[HSE12] rhombohedral Sb (R-3m): volume of the conventional unit cell (hexagonal axes, 6 atoms) = 187.3 Å³
[MACE-MPA-0+D3(BJ) (machine-learned potential)] MgCdTe2 (Pmc21): unit cell volume (8 atoms) = 274.1 Å³
[PBEsol] Pb5Si4C3 (Pm): unit cell volume = 271.8 Å³, number of formula units Z = 1
[MACE-MPA-0 (machine-learned potential)] TaSbS5 (I4mm): conventional cell volume (Z = 2) = 496.5 Å³